DFT results

Task: estimate the PBEsol+DMFT result for Sr2CaNi9 (R3m).
Answer: γ_el 86.21 mJ/(mol K²)

Task: estimate the r²SCAN result for VMn3Ru4 (Pmmm).
Answer: distance to the convex hull 0.0 meV per atom, cohesion energy 5.15 eV/atom, total density of states (TDOS) at E_F 0.52 per eV per atom, unrenormalized Sommerfeld coefficient γ_0 9.68 mJ/(mol K²) and mass per unit volume 9.57 g/cc